Calculated properties

DFT-r2SCAN gives MgGaAlO4 (P4122, #91) (remark: signs depend on the cell's orientation) an ionic Pockels coefficient r41 of 0.00 pm/V. DFT-r2SCAN gives Li2SeO4·H2O (P21) (remark: signs depend on the cell's orientation) an ionic Pockels coefficient r22 of -1.44 pm/V, an ionic Pockels coefficient r32 of -0.49 pm/V, an ionic Pockels coefficient r52 of -0.81 pm/V, an ionic Pockels coefficient r12 of 0.52 pm/V, an ionic Pockels coefficient r41 of -0.35 pm/V and an ionic Pockels coefficient r43 of 0.19 pm/V. DFT-r2SCAN gives VRhSn (F-43m, #216) (remark: signs depend on the cell's orientation) an ionic Pockels coefficient r41 of -0.84 pm/V. DFT-r2SCAN gives Li3AlSiO5 (Pna21, #33) (remark: signs depend on the cell's orientation) an ionic Pockels coefficient r33 of 1.49 pm/V, an ionic Pockels coefficient r42 of -0.50 pm/V, an ionic Pockels coefficient r23 of -0.43 pm/V, an ionic Pockels coefficient r51 of -0.44 pm/V and an ionic Pockels coefficient r13 of -0.38 pm/V. DFT-r2SCAN gives Zn2InTaN4 (Pmn21) (remark: signs depend on the cell's orientation) an ionic Pockels coefficient r33 of -0.23 pm/V, an ionic Pockels coefficient r51 of 0.55 pm/V, an ionic Pockels coefficient r13 of 0.48 pm/V, an ionic Pockels coefficient r23 of 0.20 pm/V and an ionic Pockels coefficient r42 of 0.25 pm/V. r2SCAN and r2SCAN+rVV10 predicts that W3Se2S4 (P3m1, #156) (remark: signs depend on the cell's orientation) has an ionic Pockels coefficient r33 of 0.01 pm/V, an ionic Pockels coefficient r51 of -0.03 pm/V, an ionic Pockels coefficient r22 of 0.03 pm/V and an ionic Pockels coefficient r13 of 0.00 pm/V. DFT-r2SCAN predicts that BaZnO2 (P3121, #152) (remark: signs depend on the cell's orientation) has an ionic Pockels coefficient r11 of -2.89 pm/V and an ionic Pockels coefficient r41 of -0.11 pm/V. DFT-r2SCAN gives CoSbS (P213, #198) (remark: signs depend on the cell's orientation) an ionic Pockels coefficient r41 of 0.05 pm/V. r2SCAN and r2SCAN+rVV10 gives gamma-SeO2 (Pmc21) (remark: signs depend on the cell's orientation) an ionic Pockels coefficient r51 of -8.16 pm/V, an ionic Pockels coefficient r33 of -6.21 pm/V, an ionic Pockels coefficient r13 of -2.10 pm/V, an ionic Pockels coefficient r42 of -1.94 pm/V and an ionic Pockels coefficient r23 of 0.77 pm/V. DFT-r2SCAN predicts that MoO3 (Pna21, #33) (remark: signs depend on the cell's orientation) has an ionic Pockels coefficient r33 of 31.2 pm/V, an ionic Pockels coefficient r13 of 2.49 pm/V, an ionic Pockels coefficient r23 of -1.95 pm/V, an ionic Pockels coefficient r42 of 0.00 pm/V and an ionic Pockels coefficient r51 of -0.09 pm/V. DFT-r2SCAN predicts that Ba4Ta2WO12 (R3m, #160) (remark: signs depend on the cell's orientation) has an ionic Pockels coefficient r51 of -3.80 pm/V, an ionic Pockels coefficient r22 of -2.19 pm/V, an ionic Pockels coefficient r13 of -0.68 pm/V and an ionic Pockels coefficient r33 of -0.19 pm/V. DFT-r2SCAN predicts that ordered Mg0.25Hg0.25Zn0.5S (I-42m, #121) (remark: signs depend on the cell's orientation) has an ionic Pockels coefficient r63 of -1.92 pm/V and an ionic Pockels coefficient r41 of -1.69 pm/V. DFT-r2SCAN gives ordered Ga0.75Al0.25N (Cm, #8) (remark: signs depend on the cell's orientation) an ionic Pockels coefficient r11 of 0.52 pm/V, an ionic Pockels coefficient r51 of 0.75 pm/V, an ionic Pockels coefficient r21 of -0.54 pm/V, an ionic Pockels coefficient r13 of 0.62 pm/V and an ionic Pockels coefficient r33 of -0.42 pm/V. DFT-r2SCAN gives orthorhombic BaSiO3 (remark: signs depend on the cell's orientation) an ionic Pockels coefficient r63 of -1.24 pm/V, an ionic Pockels coefficient r41 of -0.17 pm/V and an ionic Pockels coefficient r52 of 0.05 pm/V.